L21 Rh2MnSi was studied in r²SCAN, where its modulus of elasticity in shear equals 74 GPa.